First-principles data

When a defect pair of nitrogen replacing oxygen and scandium replacing hafnium in monoclinic HfO2 is calculated with HSE06, the net spin magnetic moment ms at defect charge +1 is 1 Bohr magnetons and the net spin magnetic moment ms at defect charge -2 is 0 Bohr magnetons.
We ran HSE06 on a defect pair of a substitutional gallium impurity and a silicon self-interstitial in diamond cubic Si (remark: Ga_Si–Si_i(+1) has rearranged away from the named sites) and found that its net spin magnetic moment ms at defect charge +1 is 0 Bohr magnetons.